With r2SCAN+rVV10, we obtain for the (0001) face of B2 S4 W1 in P-6m2, no. 187 a specific surface energy of 0.12 J/m². Experimentally, SrHfO3 (cubic perovskite, Pm-3m) has a band gap of 6.1 eV. Calculations on strontium hafnate in Ima2, no. 46 with DD-RSH-CAM yield a calculated band gap Eg of 6.05 eV. Calculations on Cd2 P1 Sb3 Si2 in C2, no. 5 with HSE06 yield an atomic volume of 27.7 Å³ per atom. With HSE06, we obtain for a complex of an Al dopant on a Si site and a C dopant on a Si site (AlSi–CSi) in β-silicon nitride a complex binding energy (Fermi energy at mid-gap, > 0 is attractive) of 0.17 eV and a complex binding energy (neutral pair from neutral constituents, > 0 is attractive) of 0.93 eV.